Simulation summary

At the r2SCAN meta-GGA level, a Mg–C defect pair (Mg_Al–C_N) in AlN shows a metastable transition level above valence band (+3/+2) of 0.26 eV, a metastable transition level above valence band (+2/+1) of 0.12 eV and a metastable transition level above valence band (+1/0) of -0.01 eV.